Calculated properties

According to DFT (r2SCAN), ordered Cu3Ta0.5Nb0.5S4 [P-4m2, tetragonal] (remark: signs depend on the cell's orientation) has a r51 (ionic) of -0.10 pm/V and a r13 (ionic) of -0.11 pm/V. At the DFT (r2SCAN) level, CaLaGa3OS6 [P2_1, monoclinic] shows a n (E ∥ c) of 2.225, a refractive index for polarisation parallel to the b-axis of 2.227 and a refractive index na (E ∥ a) of 2.303. According to DFT-PBEsol, the (010) facet of HfO2 [C2/m, monoclinic] (11.8 Å film) has a VBM depth below vacuum of 6.5 eV. At the r2SCAN+SOC level, ordered Cd0.125Zn0.875Se [F-43m, cubic] shows an intrinsic thermopower at 900 K with a scattering rate proportional to the density of states of -859 μV/K. According to hybrid DFT (HSE06), Sc2TiGeC [P4/mmm, tetragonal] has a bulk modulus B0 of 129 GPa. At the DFT (r2SCAN) level, ScAg7 [Fm-3m, cubic] shows a nearest-neighbour spacing d(Ag–Ag) of 2.93 angstrom and a shortest Sc–Ag distance of 2.93 angstrom. At the DFT (r2SCAN) level, AgZn3Ga3 [P6_3/m, hexagonal] shows a plasma frequency of 7.92 eV, a vF,rms of 11.3 ×10⁵ m/s, a ρ0λ product of 9.36 ×10⁻¹⁶ Ω m², a minimum unscreened plasma frequency of 7.09 eV, a largest principal plasma frequency of 9.38 eV and a ρλ along the most favorable axis of 6.84 ×10⁻¹⁶ Ω m². At the r2SCAN+rVV10 level, La6GeSb2Se3 [C2/m] shows a bare conduction-electron plasma energy Ep of 3.36 eV, an unscreened plasma energy (minimum over polarisation directions) of 3.27 eV, a lowest plasmon frequency of 1.00 eV, an energy width of the transparent range above the plasmon of 0.00 eV, a total solar absorptance of an opaque surface of 66 % and a luminous transmittance of a 10 nm thick film of 49 %. At the DFT (r2SCAN) level, NiCuBe6 [Fm-3m, cubic] shows a total magnetic moment per atom of 0.0 Bohr magnetons per atom. According to r2SCAN+rVV10, Cu2HfRuS5 [P6_3/mmc, hexagonal] has a cell volume per atom of 20 Å^3/atom. According to DFT (r2SCAN), Ta2Rh5Al [Pbam, orthorhombic] has a plasma frequency of 1.80 eV, a vF,rms of 3.74 ×10⁵ m/s, a ρ0λ product of 60.0 ×10⁻¹⁶ Ω m², a minimum unscreened plasma frequency of 1.58 eV, a largest principal plasma frequency of 2.06 eV and a ρλ along the most favorable axis of 43.7 ×10⁻¹⁶ Ω m². According to HSE06+D3, Cu2CoSe3 [P6_3/mmc, hexagonal] has a ΔHf of -0.2 eV per atom. At the r2SCAN+U+rVV10 level, Fr3Fe2Cl8 [C2/m] shows a G-modulus of 6.5 GPa, an elastic modulus (E) of 17.2 GPa, a Poisson's ratio of 0.33, a mass per unit volume of 4.09 g/cc, a bulk modulus under hydrostatic loading of 16.5 GPa and a universal elastic anisotropy index of 0.88. At the r2SCAN+rVV10 level, SiGe(110) on CuScO2(11-20) shows a work of separation W_sep of 1.50 J m-2, a shortest interfacial contact distance of 1.70 angstrom and an interface dipole potential step ΔV of 2.12 eV. According to DFT (r2SCAN), GeNbSe [P4/nmm, tetragonal] has a G-modulus of 32 GPa and an elastic modulus (E) of 79 GPa. At the DFT (r2SCAN) level, NbIrCo [P6_3/mmc, hexagonal] (at 8 GPa) shows a relative volume change of -2.628 %.